DFT results

compound & symmetry & functional & result \\
\hline
silver antimony sulfide & P2/c & PET-OMAD-S (machine-learned potential) & unit cell volume 331.0 Å³; number of atoms in the cell 16 \\
CsLiSnN$_{2}$ & P$\bar{4}$m2 & PBEsol+D3(BJ) & unit cell volume 91.98 Å³; number of formula units Z 1 \\
Ba2HfNbO6 & Fm-3m & r2SCAN meta-GGA & unit cell volume (Z = 4) 563.8 Å³ \\
CsLiWO4 & Cm & r2SCAN meta-GGA & unit cell volume (Z = 2) 287.8 Å³ \\
SrCuGaTeO$_{6}$ & P$\bar{1}$ & r²SCAN+U & unit cell volume 266.8 Å³; number of atoms in the cell 20; volume per atom 13.34 Å³ \\
Ga$_{3}$BP$_{4}$ & P$\bar{4}$3m & DFT (PBEsol) & unit cell volume (8 atoms) 141.3 Å³ \\
As2TeSeS & P21/c & optB86b-vdW & unit cell volume (Z = 4) 513.8 Å³; volume per atom 25.69 Å³ \\
LuOs$_{2}$Si$_{2}$ & I4/mmm & DFT (PBE) & unit cell volume 165.5 Å³; number of atoms in the cell 10 \\